DFT results

Pd<sub>3</sub>Au in Pmmn / r²SCAN / average volume of palladium atoms by Bader partitioning: 15.1 Å³ / average volume of gold atoms by Bader partitioning: 17.3 Å³